Calculated properties

monoclinic Ga$_{4}$SiO$_{8}$ [C2/m, #12], +1.5% biaxial strain in the (001) plane | r²SCAN | lowest optical phonon frequency at Γ (imaginary shown as negative) 107.2 cm⁻¹ | average high-frequency dielectric constant 3.501 | static refractive index n(0) averaged over directions 1.871